Computed values

NdPdGa in Pnma, orthorhombic was studied in DFT (r2SCAN), where its electric field gradient Vzz at Pd equals 12.0 ×10²¹ V/m², its EFG asymmetry parameter η at the Pd site equals 0.15, its Pd NQCC (absolute value) equals 192 MHz, its highest Pd NQR frequency equals 57.3 MHz, its electric field gradient Vzz at Ga equals 5.15 ×10²¹ V/m² and its EFG asymmetry parameter η at the Ga site equals 0.36.
Within r2SCAN+U, KMnAs2O7 in P-1, triclinic is found to have an electric field gradient Vzz at Mn of -3.60 ×10²¹ V/m², an EFG asymmetry parameter η at the Mn site of 0.10, a Mn NQCC (absolute value) of 28.7 MHz and a highest Mn NQR frequency of 8.60 MHz.
scotlandite (lead sulphite) was studied in DFT (r2SCAN), where its electric field gradient Vzz at Pb equals 4.88 ×10²¹ V/m², its EFG asymmetry parameter η at the Pb site equals 0.49, its electric field gradient Vzz at S equals -20.2 ×10²¹ V/m², its EFG asymmetry parameter η at the S site equals 0.04, its S NQCC (absolute value) equals 34.0 MHz and its highest S NQR frequency equals 17.0 MHz.
Within DFT (r2SCAN), Ca3Pt8Ag in R3m, rhombohedral is found to have an electric field gradient Vzz at Ag of -0.56 ×10²¹ V/m² and an EFG asymmetry parameter η at the Ag site of 0.00.
Within DFT (r2SCAN), Gd4VO4Se4 in C2/m, monoclinic is found to have an electric field gradient Vzz at V of -4.98 ×10²¹ V/m², an EFG asymmetry parameter η at the V site of 0.02, a V NQCC (absolute value) of 6.26 MHz and a highest V NQR frequency of 1.34 MHz.
Within r2SCAN+rVV10, Ca6Sn2NS in Fm-3m, cubic is found to have an electric field gradient Vzz at Ca of -6.69 ×10²¹ V/m², an EFG asymmetry parameter η at the Ca site of 0.00, a Ca NQCC (absolute value) of 6.60 MHz, a highest Ca NQR frequency of 1.41 MHz, an electric field gradient Vzz at Sn of 0.00 ×10²¹ V/m² and an electric field gradient Vzz at N of 0.00 ×10²¹ V/m².
SrAu6Ga in R-3m, rhombohedral was studied in DFT (r2SCAN), where its electric field gradient Vzz at Sr equals -6.03 ×10²¹ V/m², its EFG asymmetry parameter η at the Sr site equals 0.00, its Sr NQCC (absolute value) equals 44.5 MHz, its highest Sr NQR frequency equals 7.41 MHz, its electric field gradient Vzz at Ga equals 15.8 ×10²¹ V/m² and its EFG asymmetry parameter η at the Ga site equals 0.00.
ScCrAl5 in P4/mmm, tetragonal was studied in DFT (r2SCAN), where its electric field gradient Vzz at Sc equals -2.40 ×10²¹ V/m², its EFG asymmetry parameter η at the Sc site equals 0.00, its Sc NQCC (absolute value) equals 12.8 MHz, its highest Sc NQR frequency equals 2.73 MHz, its electric field gradient Vzz at Cr equals -0.04 ×10²¹ V/m² and its EFG asymmetry parameter η at the Cr site equals 0.00.